First-principles data

DFT-PBE predicts that InGaP2 (P3m1) has a conventional cell volume of 95.15 Å³, a number of formula units Z of 1 and a volume per atom of 23.79 Å³. r2SCAN+rVV10 predicts that Pb2CaTeO6 (No. 14) has a conventional cell volume of 283.0 Å³ and a number of formula units Z of 2. r2SCAN+D3(BJ) gives CS2 (No. 64) a conventional cell volume (Z = 4) of 308.7 Å³. DFT-r2SCAN gives PdNiLa4N4 (No. 65) a conventional cell volume of 349.5 Å³ and a number of formula units Z of 2. DFT-r2SCAN predicts that Li2Cu6ZrTiTe8 (F-43m) has a conventional cell volume of 1848 Å³ and a number of formula units Z of 4. DFT-r2SCAN predicts that MoW2N3 (No. 44) has a conventional cell volume of 245.2 Å³, a number of atoms in the cell of 24 and a volume per atom of 10.21 Å³. DFT-PBEsol gives AlAgPtRu (No. 216) a conventional cell volume of 233.5 Å³ and a number of formula units Z of 4. DFT-r2SCAN gives In2SbS (P4/mmm) a conventional cell volume of 101.1 Å³ and a number of atoms in the cell of 4.